Calculated properties

compound	space group	method	remark	result
Pt₃Na₂P	R-3m, no. 166	DFT-r2SCAN	-	unit cell volume (hexagonal axes) 293.2 Å³; number of atoms in the cell 18
SnPbSe₂	R-3m, no. 166	DFT-PBEsol	-	unit cell volume (hexagonal axes, Z = 3) 328.3 Å³
Hf5IrGa2	I4/mmm	DFT-r2SCAN	-	unit cell volume (Z = 2) 297.5 Å³; volume per atom 18.60 Å³
CuMgO₂	P4/nmm, no. 129	rev-vdW-DF2	-	unit cell volume (Z = 2) 106.0 Å³; volume per atom 13.25 Å³
In₄CoY	Pmma, no. 51	DFT-r2SCAN	-	unit cell volume (Z = 2) 259.7 Å³; volume per atom 21.64 Å³
YCl	R-3m	r2SCAN+D3(BJ)	-	unit cell volume (hexagonal axes, 12 atoms) 335.5 Å³
RbTlBr4	Pnna	r2SCAN+rVV10	-	unit cell volume (Z = 4) 887.0 Å³; volume per atom 36.96 Å³
TaNbP2	Pmm2	DFT-PBEsol	-	unit cell volume 124.0 Å³; number of formula units Z 2; volume per atom 15.50 Å³
cotunnite-type CaH2	Pnma	DFT-r2SCAN	-	unit cell volume 142.1 Å³; number of formula units Z 4; volume per atom 11.84 Å³
Ta₂CN	Cmc2₁, no. 36	MS2	-	unit cell volume 175.9 Å³; number of atoms in the cell 16; volume per atom 10.99 Å³
GaIn₂Sb₃	Imm2, no. 44	DFT (LDA)	-	unit cell volume (Z = 2) 379.6 Å³; volume per atom 31.63 Å³
rock-salt TiN	Fm-3m	PET-OMAD-S (machine-learned potential)	-	unit cell volume (Z = 4) 74.24 Å³
Si24H56BiI9N4	P-1	DFT-HSE06	-	unit cell volume 2049 Å³; number of formula units Z 1; volume per atom 21.80 Å³
Zn₃Ti	P4/mmm, no. 123	DFT-r2SCAN	-	unit cell volume 58.06 Å³; number of formula units Z 1
NbWMoSe6	Cm	rVV10	-	unit cell volume (Z = 2) 390.6 Å³; volume per atom 21.70 Å³
InAgNiMn	P4mm, no. 99	DFT-PBE	not the ground state	unit cell volume (Z = 1) 64.42 Å³
magnesium selenide	P4₂/mnm, no. 136	DFT-r2SCAN	-	unit cell volume 219.2 Å³; number of formula units Z 4; volume per atom 27.40 Å³
cuprite red copper oxide	-	MACE-MPA-0 (machine-learned potential)	-	unit cell volume (Z = 2) 79.05 Å³
HfZrTiTe6	P312	BEEF-vdW	-	unit cell volume (9 atoms) 279.1 Å³
LiTiAl6	Fm-3m	DFT-r2SCAN	-	unit cell volume (32 atoms) 499.2 Å³; volume per atom 15.60 Å³
In₇PtSe₂₀	P1, no. 1	r2SCAN+rVV10	-	unit cell volume (28 atoms) 781.8 Å³; volume per atom 27.92 Å³
Mg30CdZnO32	P4/mmm	DFT-r2SCAN	-	unit cell volume 604.8 Å³; number of formula units Z 1
PAt₃O₄	Pbcn, no. 60	r2SCAN+rVV10	-	unit cell volume 728.0 Å³; number of formula units Z 4
Pt4GeSi3	R3m	DFT (LDA)	-	unit cell volume (hexagonal axes) 354.5 Å³; number of formula units Z 3; volume per atom 14.77 Å³